Calculated properties

tetragonal Zn3MnO4 (I-42m, #121), temperature: 300, mass of: Mn, mass: 65.4 | Boltzmann equation in r2SCAN+U, with Mn's mass set to 65.4 (remark: without scattering by spins) | directionally averaged κL at 300 K from the r2SCAN+U phonon BTE with one element's mass altered 32.13 W/(m·K) | phonon thermal conductivity κph in the best heat-conducting direction at 300 K with the mass of one atomic species altered (Boltzmann transport, r2SCAN with a Hubbard U correction) 32.81 W/(m·K) | lattice thermal conductivity along the least conductive direction at 300 K (BTE, r2SCAN+U, atomic mass of one element modified) 30.79 W/(m·K) | r²SCAN+U Boltzmann-transport phonon thermal conductivity anisotropy factor (maximum/minimum) at 300 K with one element's atomic mass altered 1.07 | average isotopically pure lattice thermal conductivity at 300 K (BTE, r2SCAN+U, atomic mass of one element modified) 34.23 W/(m·K) | κL along a at 300 K (r2SCAN+U BTE, one element's mass changed) 32.81 W/(m·K)
tetragonal Pt2TiO6 (P42/mnm, #136), temperature: 300, mass of: Ti, mass: 195.1 | Boltzmann equation in r2SCAN+U, with Ti's mass set to 195.1 | directionally averaged κL at 300 K from the r2SCAN+U phonon BTE with one element's mass altered 23.12 W/(m·K) | phonon thermal conductivity κph in the best heat-conducting direction at 300 K with the mass of one atomic species altered (Boltzmann transport, r2SCAN with a Hubbard U correction) 24.69 W/(m·K) | lattice thermal conductivity along the least conductive direction at 300 K (BTE, r2SCAN+U, atomic mass of one element modified) 22.33 W/(m·K) | r²SCAN+U Boltzmann-transport phonon thermal conductivity anisotropy factor (maximum/minimum) at 300 K with one element's atomic mass altered 1.11 | average isotopically pure lattice thermal conductivity at 300 K (BTE, r2SCAN+U, atomic mass of one element modified) 23.85 W/(m·K) | mean phonon Γ/ω at 300 K (r2SCAN+U BTE, atomic mass of one species altered) 0.73 %
rhombohedral Mg3MnO4 (R-3m, #166), temperature: 300, mass of: Mn, mass: 24.3 | Boltzmann equation in r2SCAN+U, with Mn's mass set to 24.3 (remark: without scattering by spins) | directionally averaged κL at 300 K from the r2SCAN+U phonon BTE with one element's mass altered 28.72 W/(m·K) | phonon thermal conductivity κph in the best heat-conducting direction at 300 K with the mass of one atomic species altered (Boltzmann transport, r2SCAN with a Hubbard U correction) 29.44 W/(m·K) | lattice thermal conductivity along the least conductive direction at 300 K (BTE, r2SCAN+U, atomic mass of one element modified) 27.27 W/(m·K) | r²SCAN+U Boltzmann-transport phonon thermal conductivity anisotropy factor (maximum/minimum) at 300 K with one element's atomic mass altered 1.08 | average isotopically pure lattice thermal conductivity at 300 K (BTE, r2SCAN+U, atomic mass of one element modified) 30.45 W/(m·K) | κL along a at 300 K (r2SCAN+U BTE, one element's mass changed) 29.44 W/(m·K)